monoclinic Tl2NpI4Br2 (C2/m) by r2SCAN+rVV10 → hull distance 31 meV/atom, cohesion energy 3.14 eV per atom, mass per unit volume 6.21 g cm⁻³, formation energy per atom including spin-orbit coupling -1.046 eV per atom
Ta6NiGa2 (P-62m) by r2SCAN → optical dielectric constant (real part, 633 nm) 3.5, imaginary part of the relative permittivity at 633 nm 24
Ti2Pt9Cu (P4/mmm) by r2SCAN → mean Bader atomic volume of titanium 8.7 Å^3, mean Bader atomic volume of platinum 16.7 Å^3, mean Bader atomic volume of copper 10.3 Å^3
trigonal Mg6IrAg2 (P-3m1) by r2SCAN → 5d orbital population per Ir atom (occupied states) 8.8, DOS-weighted average of E − E_F over occupied Ir 5d states -2.03 eV, 4d orbital population per Ag atom (occupied states) 9.9, DOS-weighted average of E − E_F over occupied Ag 4d states -5.45 eV
Ni2Ge/CdSe (000-1) contact by r2SCAN with HSE06 band edges (remark: this method failed a lab check: a barrier's change between two contacts on one III–V crystal; this method failed a lab check: a barrier's change between two nitrides or other such compounds on Si or Ge) → electron injection barrier 0.13 eV, hole injection barrier 1.29 eV
monoclinic AmO2(H2AsO4)2·H2O (C2/c) by r2SCAN+rVV10 → net magnetic moment μ 0.15 μ_B/atom
orthorhombic YNi6Sn6 (Immm) by r2SCAN → mean Bader effective charge Q_B of Y 1.54 e, mean Bader effective charge Q_B of Ni -0.31 e, mean Bader effective charge Q_B of Sn 0.05 e
BaBi2B4O10 (P21/c), interstitial O by HSE06 → E(+2/+1) - E_VBM 0.53 eV, E_CBM - E(+2/+1) 4.17 eV, E(+1/0) - E_VBM 0.84 eV, E_CBM - E(+1/0) 3.86 eV, E(0/-2) - E_VBM 2.12 eV, E_CBM - E(0/-2) 2.57 eV
rhombohedral ordered Ge0.25Si0.75 (R-3), (0001)-plane biaxial strain: -0.5% by MS-B86bl → density of states N(E) averaged over approximately E_F ± 0.2 eV 0.071 states/eV per atom, total energy per atom referenced to zero strain 0.592 meV/atom, avg. in-plane stress (+ = tension) -0.976 GPa
cubic CoPa6Br15 (Im-3m) by r2SCAN+U+rVV10 → volume 32.9 A^3/atom
CdSb-type ZnAs (010) on top of hexagonal Si3N4 (10-10) by r2SCAN+rVV10 → work of separation per unit area 2.23 J/m^2, shortest distance across the interface 2.05 Å, interface dipole Δ -0.34 eV
triclinic Ca2ZrTiSi2O10 (P-1), substitutional phosphorus impurity at the silicon site, under the most favorable growth conditions for the defect by r2SCAN with HSE06 band edges (remark: further charges may be stable) → formation energy (charge +1, Fermi level at VBM) -3.38 eV, formation energy (charge 0, Fermi level at VBM) 0.47 eV